Computed values

At the DFT-r2SCAN level, BaAuZn₂Ga intermetallic (Imm2) shows an E_above_hull of 81 meV/atom, a cohesion energy of 2.67 eV/atom, a DOS(EF) of 0.43 per eV per atom, an unrenormalised electronic heat capacity coefficient of 5.10 mJ/(mol K²), a ρ of 7.92 g/cm³ and a formation enthalpy with spin-orbit coupling of -0.424 eV/atom.

At the DFT-r2SCAN level, TiFeCo₄ intermetallic (F4̄3m) shows an E_above_hull of 75 meV/atom, a cohesion energy of 4.84 eV/atom, a DOS(EF) of 0.72 per eV per atom, an unrenormalised electronic heat capacity coefficient of 10.14 mJ/(mol K²) and a ρ of 7.84 g/cm³.